{"compound": "Sc", "space_group": "Fm-3m", "method": "r2SCAN", "unit cell volume [Å³]": 100.9, "number of atoms in the cell": 4, "volume per atom [Å³]": 25.22}
{"compound": "La2LuAlO6", "space_group": "P21/c", "method": "PBEsol", "volume of the conventional unit cell [Å³]": 252.2, "number of atoms in the cell": 20, "volume per atom [Å³]": 12.61}
{"compound": "Sn2Sb2Te4S", "space_group": "P-3m1", "method": "r2SCANh", "unit cell volume [Å³]": 282.3, "number of formula units Z": 1, "volume per atom [Å³]": 31.37}
{"compound": "Sr2VRuO6", "space_group": "P-1", "method": "PBE+U", "cell volume [Å³]": 121.9, "number of atoms in the cell": 10, "volume per atom [Å³]": 12.19}